DFT results

| Compound | Space group | System | Functional | Remark | Result | experiment |
|---|---|---|---|---|---|---|
| amorphous Zr36Si35Hf23Ti6 oxide | - | - | r²SCAN+rVV10 | a learned potential made the glass | mass density (ρ) 5.05 g cm⁻³ | - |
| non-crystalline (SiO2)0.59(B2O3)0.156(GeO2)0.254 | - | - | r²SCAN+rVV10 | a learned potential made the glass | mass density (ρ) 2.529 g cm⁻³; Young's modulus 49.421 GPa; mean number of nearest neighbours around a cation 3.728; average nearest-neighbor bond length 1.594 Å; formation energy per atom -2.563 eV atom⁻¹ | - |
| non-crystalline (HfO2)0.51(SrO)0.3(ZrO2)0.19 | - | - | r²SCAN+rVV10 | a learned potential made the glass | mass density (ρ) 6.98 g cm⁻³ | - |
| cubic BAs | F-43m | - | r²SCAN | - | calculated density 5.20 g cm⁻³; decomposition energy (negative if stable) 19 meV/atom; cohesive energy per atom 4.63 eV atom⁻¹ | density = 5.22 g/cm³ (zincblende, 300 K) |
| As1 Cr1 Se4 Zr2 | R-3m | - | r²SCAN+rVV10 | - | calculated density 5.49 g cm⁻³; decomposition energy (negative if stable) 169 meV/atom; cohesive energy per atom 4.81 eV atom⁻¹; density of states at the Fermi energy 0.45 per eV per atom | - |
| Al2 C1 | P21/m | - | r²SCAN | - | calculated density 2.84 g cm⁻³; decomposition energy (negative if stable) 49 meV/atom; cohesive energy per atom 5.06 eV atom⁻¹; density of states at the Fermi energy 0.09 per eV per atom | - |
| Co1 Ge1 La1 | P-62m | - | r²SCAN | - | calculated density 6.95 g cm⁻³; decomposition energy (negative if stable) 224 meV/atom; cohesive energy per atom 4.59 eV atom⁻¹; density of states at the Fermi energy 0.27 per eV per atom | - |
| Co1 Gd7 O16 Sc8 | R-3m | - | r²SCAN | - | calculated density 5.43 g cm⁻³; decomposition energy (negative if stable) 307 meV/atom; cohesive energy per atom 6.35 eV atom⁻¹; density of states at the Fermi energy 0.14 per eV per atom | - |
| O2 Sn1 V1 | C2/m | - | r²SCAN+U | - | calculated density 6.14 g cm⁻³ | - |
| Bi1 Co1 O6 Y1 | P312 | - | r²SCAN+U+rVV10 | - | calculated density 6.73 g cm⁻³; decomposition energy (negative if stable) 108 meV/atom | - |
| SiO2 | R-3m | no spin | r²SCAN+rVV10 | - | calculated density 2.30 g cm⁻³; cohesive energy per atom 6.52 eV atom⁻¹ | SiO2 (amorphous): cohesive energy = 1851.5 kJ/mol (298 K, enthalpy of atomisation from thermochemical data); SiO2 (hexagonal): density = 2650 kg/m³ (298 K) |
| Cu5 Mg9 Ni4 Sb9 | I-4m2 | - | r²SCAN+rVV10 | - | calculated density 6.11 g cm⁻³; decomposition energy (negative if stable) -17 meV/atom; cohesive energy per atom 3.42 eV atom⁻¹; density of states at the Fermi energy 0.23 per eV per atom | - |
| uranium trioxide (UO3) | P212121 | - | r²SCAN | - | calculated density 8.80 g cm⁻³; decomposition energy (negative if stable) 17 meV/atom; cohesive energy per atom 6.71 eV atom⁻¹ | density = 8.85 g/cm³ (η, X-ray) |
| a-Fe66Nb20B14 (at.%) | - | - | r²SCAN | a learned potential made the glass | mass density (ρ) 7.744 g cm⁻³; mean number of nearest neighbours 12.255; average nearest-neighbor bond length 2.593 Å; formation energy per atom 0.061 eV atom⁻¹ | - |
| S5 Ta2 | C2/c | - | r²SCAN+rVV10 | - | calculated density 5.96 g cm⁻³; decomposition energy (negative if stable) 158 meV/atom; cohesive energy per atom 5.49 eV atom⁻¹ | - |
| Ir2 O7 Si1 | R-3m | - | r²SCAN+rVV10 | - | calculated density 7.06 g cm⁻³; decomposition energy (negative if stable) 308 meV/atom; cohesive energy per atom 5.20 eV atom⁻¹ | - |